Computed values

Calculations on BaPd2GaSn [P4/nmm] with r2SCAN yield a distance to the convex hull of 46 meV per atom, a cohesion energy of 3.99 eV atom⁻¹, a N(EF) of 0.40 per eV per atom, an unrenormalized Sommerfeld coefficient γ0 of 4.70 mJ/(mol K²), a theoretical density of 7.87 g/cm3 and a formation energy with SOC of -0.716 eV atom⁻¹.
Calculations on Gd2Mo2O7 [I41/a] with r²SCAN+U yield a lattice vibrational entropy at 50 K of 19 J/(mol K), a lattice vibrational entropy at 100 K of 63 J/(mol K), a lattice vibrational entropy at 200 K of 155 J/(mol K), a lattice vibrational entropy at 298 K of 234 J/(mol K), a lattice vibrational entropy at 600 K of 403 J/(mol K) and a lattice vibrational entropy at 1000 K of 537 J/(mol K).
Calculations on half-Heusler NbIrGe with PBEsol yield a lowest zone-center optical phonon frequency (negative if imaginary) of 200.1 1/cm, a direction-averaged CLTE at room temperature of 5.515 ×10⁻⁶ K⁻¹, a Grüneisen parameter at room temperature of 1.569, a heat capacity at constant pressure (300 K) of 70.29 J/(mol K) and a S at 298.15 K of 91.05 J/(mol K).
With r2SCAN, we obtain for Ti3Fe2Zn [P4/mmm] a distance to the convex hull of 11 meV per atom, a cohesion energy of 4.37 eV atom⁻¹, a N(EF) of 0.52 per eV per atom, an unrenormalized Sommerfeld coefficient γ0 of 7.32 mJ/(mol K²) and a theoretical density of 6.32 g/cm3.
Calculations on Sr6Sb2AsS [P21/c] with r²SCAN+rVV10 yield a distance to the convex hull of 108 meV per atom, a cohesion energy of 3.75 eV atom⁻¹, a N(EF) of 0.22 per eV per atom, an unrenormalized Sommerfeld coefficient γ0 of 5.2 mJ/(mol K²), a theoretical density of 4.07 g/cm3 and a formation energy with SOC of -1.407 eV atom⁻¹.
Calculations on Ni6Zn2N [Fm-3m] with PBEsol+DMFT yield a Sommerfeld coefficient of 29.187 mJ/(mol K²).
When Mn2N (phase not stated) is measured, the density is 6.51 g/cm³ (X-ray). With r2SCAN, we obtain for zeta-dimanganese nitride (Mn2N) a distance to the convex hull of 38 meV per atom, a cohesion energy of 4.20 eV atom⁻¹, a N(EF) of 0.35 per eV per atom, an unrenormalized Sommerfeld coefficient γ0 of 2.46 mJ/(mol K²) and a theoretical density of 6.18 g/cm3.
Calculations on V6PdPt [Pm-3] with r2SCAN yield a distance to the convex hull of 27 meV per atom, a cohesion energy of 5.05 eV atom⁻¹, a N(EF) of 0.98 per eV per atom, an unrenormalized Sommerfeld coefficient γ0 of 18.40 mJ/(mol K²), a theoretical density of 9.14 g/cm3 and a formation energy with SOC of -0.331 eV atom⁻¹.
With PBEsol+DMFT, we obtain for B2 titanium monoaluminide (TiAl) a Sommerfeld coefficient of 7.516 mJ/(mol K²).
With r2SCAN, we obtain for Sc2CuSe [Cmcm] a distance to the convex hull of 18 meV per atom, a cohesion energy of 4.65 eV atom⁻¹, a N(EF) of 0.53 per eV per atom, an unrenormalized Sommerfeld coefficient γ0 of 5.04 mJ/(mol K²) and a theoretical density of 5.05 g/cm3.
With r2SCAN, we obtain for BaSrPd2Al4 [Amm2] a distance to the convex hull of 10 meV per atom, a cohesion energy of 3.94 eV atom⁻¹, a N(EF) of 0.42 per eV per atom, an unrenormalized Sommerfeld coefficient γ0 of 8.00 mJ/(mol K²) and a theoretical density of 4.79 g/cm3.
With r2SCAN, we obtain for Li6CrH8 [Fm-3m] a distance to the convex hull of 41 meV per atom, a cohesion energy of 2.47 eV atom⁻¹, a N(EF) of 0.10 per eV per atom, an unrenormalized Sommerfeld coefficient γ0 of 3.5 mJ/(mol K²) and a theoretical density of 1.27 g/cm3.